DFT results

Calculations on Ca4SiN4 (space group P-1) with r2SCAN meta-GGA yield a unit cell volume (18 atoms) of 260.3 Å³.